{"compound": "CsNbB2O6", "space_group": "Pmn21", "method": "r2SCAN+rVV10", "volume of the unit cell [Å³]": 289.6, "number of formula units Z": 2, "volume per atom [Å³]": 14.48}
{"compound": "AlTeS", "space_group": "P2_1/c, #14", "method": "r2SCAN meta-GGA", "volume of the unit cell (12 atoms) [Å³]": 280.0}
{"compound": "TeO2", "space_group": "C2/c", "method": "DFT (PBEsol)", "volume of the unit cell (Z = 4) [Å³]": 191.9}
{"compound": "Tl2TiOS2", "space_group": "P2_1/c, #14", "method": "r2SCAN+rVV10", "volume of the unit cell [Å³]": 599.5, "number of formula units Z": 4}
{"compound": "GaAlPBi", "space_group": "Pmm2, #25", "method": "SevenNet-0 (machine-learned potential)", "remark": "doubtful: it relaxed to a cell whose proportions differ from the given one's by over 8%", "volume of the unit cell (Z = 1) [Å³]": 106.4}
{"compound": "Mg3SeTe2", "space_group": "Imm2", "method": "LAK", "volume of the unit cell (Z = 2) [Å³]": 380.7}
{"compound": "ReOs3B4", "space_group": "P-6m2, #187", "method": "DFT (PBEsol)", "volume of the unit cell [Å³]": 82.08, "number of atoms in the cell": 8}
{"compound": "MgRh2CoC", "space_group": "P4/mmm", "method": "SevenNet-l3i5 (machine-learned potential)", "volume of the unit cell (Z = 1) [Å³]": 63.34}
{"compound": "Sc3GaAlN5", "space_group": "R3m, #160", "method": "r2SCAN meta-GGA", "volume of the unit cell (hexagonal axes) [Å³]": 390.1, "number of formula units Z": 3}
{"compound": "LaPtSiN", "space_group": "P4/nmm, #129", "method": "optB88-vdW", "volume of the unit cell (Z = 2) [Å³]": 135.9}
{"compound": "NbMoCo6", "space_group": "P-6m2, #187", "method": "r2SCAN meta-GGA", "volume of the unit cell [Å³]": 91.23, "number of atoms in the cell": 8, "volume per atom [Å³]": 11.40}
{"compound": "CuO", "space_group": "P42/mmc", "method": "SevenNet-l3i5 (machine-learned potential)", "volume of the unit cell [Å³]": 44.53, "number of formula units Z": 2}
{"compound": "CoNiB2", "space_group": "Amm2, #38", "method": "DFT (PBEsol)", "volume of the unit cell (Z = 2) [Å³]": 61.65}
{"compound": "C16H12N8O2", "space_group": "P-1, #2", "method": "HSE06+D3", "volume of the unit cell [Å³]": 373.8, "number of atoms in the cell": 38}
{"compound": "Rb2PdS6", "space_group": "P4_2/m, #84", "method": "r2SCAN+rVV10", "volume of the unit cell [Å³]": 454.9, "number of formula units Z": 2}
{"compound": "chalcopyrite AgAlSe2", "space_group": "I-42d", "method": "BLYP", "volume of the unit cell [Å³]": 427.0, "number of formula units Z": 4, "volume per atom [Å³]": 26.69}
{"compound": "PdPtS2", "space_group": "I4_122, #98", "method": "DFT (PBEsol)", "volume of the unit cell [Å³]": 293.4, "number of atoms in the cell": 16}
{"compound": "Zn8Ti12N9", "space_group": "P-3", "method": "r2SCAN meta-GGA", "volume of the unit cell [Å³]": 338.4, "number of atoms in the cell": 29}
{"compound": "In4PAs3", "space_group": "Pmm2, #25", "method": "PET-OMat-S (machine-learned potential)", "volume of the unit cell (8 atoms) [Å³]": 230.6, "volume per atom [Å³]": 28.83}
{"compound": "Co2PtTiAl4", "space_group": "Amm2, #38", "method": "vdW-DF-C09", "volume of the unit cell (16 atoms) [Å³]": 215.3}
{"compound": "Mg4PtAu3Sb4", "space_group": "P-43m, #215", "method": "r2SCAN meta-GGA", "volume of the unit cell (12 atoms) [Å³]": 264.3, "volume per atom [Å³]": 22.03}
{"compound": "CoPt2Ni", "space_group": "Pmmm, #47", "method": "DFT (PBEsol)", "volume of the unit cell [Å³]": 51.48, "number of atoms in the cell": 4}
{"compound": "barium pernitride (BaN2)", "space_group": "I4/mmm, #139", "method": "r2SCAN meta-GGA", "volume of the unit cell (6 atoms) [Å³]": 112.0}
{"compound": "CaRh3Ga2", "space_group": "P6/mmm, #191", "method": "DFT-LDA", "volume of the unit cell [Å³]": 98.15, "number of atoms in the cell": 6}